{"formula": "non-crystalline Sn0.8Al0.2O1.9", "xc": "r2SCAN+rVV10", "remark": "a learned potential made the glass", "Cahill-Pohl minimum thermal conductivity at 300 K [W/(m K)]": 1.0, "Cahill-Pohl minimum thermal conductivity at high temperature [W/(m K)]": 1.2, "longitudinal speed of sound [km/s]": 5.54, "transverse speed of sound [km/s]": 2.85}